Calculations on C8H15ClN4O3 (P-1) with r2SCAN+rVV10 shifted to the HSE06 gap yield a refractive index at long wavelengths of 1.78, an electronic permittivity of 3.16, a refractive index at 589 nm of 1.86, a birefringence at long wavelengths of 0.480, a birefringence at 589 nm of 0.613 and a Abbe number of 11.

With r2SCAN+rVV10 shifted to the HSE06 gap, we obtain for C8H9NO5S (P-1) a refractive index at long wavelengths of 1.79, an electronic permittivity of 3.20, a refractive index at 589 nm of 1.84, a birefringence at long wavelengths of 0.424, a birefringence at 589 nm of 0.482 and a Abbe number of 19.

Calculations on Na2LiCuTe2 (Ibam) with r2SCAN shifted to the HSE06 gap yield a refractive index at long wavelengths of 2.44, an electronic permittivity of 5.95, a refractive index at 589 nm of 2.67, a birefringence at long wavelengths of 0.038, a birefringence at 589 nm of 0.073 and an onset of direct absorption at 1 per μm of 2.44 eV.

With r2SCAN+rVV10 shifted to the HSE06 gap, we obtain for TlLiNaCl3 (P21/m) a refractive index at long wavelengths of 1.78, an electronic permittivity of 3.15, a refractive index at 589 nm of 1.81, a birefringence at long wavelengths of 0.045, a birefringence at 589 nm of 0.052 and a Abbe number of 29.